{"formula": "Si₁₁As₄", "sg": "F4̄3m", "xc": "r²SCAN", "volume of the unit cell (Z = 4) [Å³]": 1257}
{"formula": "Sr₈AuN₄", "sg": "R3̄m", "xc": "MACE-MPA-0 (machine-learned potential)", "cell volume (hexagonal axes, 39 atoms) [Å³]": 1125}
{"formula": "Pd2I5Br", "sg": "Cc", "xc": "r2SCAN+rVV10", "unit-cell volume [Å³]": 1013, "number of atoms in the cell": 32, "volume per atom [Å³]": 31.65}
{"formula": "MnP-type tungsten phosphide", "sg": "Pnma", "xc": "GGA-PBEsol", "unit cell volume (8 atoms) [Å³]": 114.4, "volume per atom [Å³]": 14.30}
{"formula": "LiY3SiSe6S", "sg": "P21", "xc": "r2SCAN+rVV10", "volume of the conventional unit cell (Z = 2) [Å³]": 534.5, "volume per atom [Å³]": 22.27}
{"formula": "ZrNiAu2", "sg": "Pmmn", "xc": "r²SCAN", "unit-cell volume [Å³]": 131.6, "number of atoms in the cell": 8}
{"formula": "Hf₃TaFe₈", "sg": "R3m", "xc": "r²SCAN", "cell volume (hexagonal axes) [Å³]": 511.2, "number of formula units Z": 3, "volume per atom [Å³]": 14.20}
{"formula": "YRu2", "sg": "P63/mmc", "xc": "GGA-PBE", "unit cell volume (Z = 4) [Å³]": 214.6}
{"formula": "Nb₄Ir₅", "sg": "I4/mmm", "xc": "r²SCAN", "volume of the conventional unit cell (Z = 2) [Å³]": 285.0}
{"formula": "Sc₂Cl₃Br₃", "sg": "Pm", "xc": "GGA-PBEsol", "cell volume [Å³]": 238.1, "number of formula units Z": 1}
{"formula": "CaSiTeO6", "sg": "P312", "xc": "r²SCAN", "cell volume [Å³]": 106.5, "number of atoms in the cell": 9}
{"formula": "BaSr3Zn2", "sg": "C2/m", "xc": "r²SCAN", "unit-cell volume [Å³]": 1023, "number of formula units Z": 4, "volume per atom [Å³]": 42.62}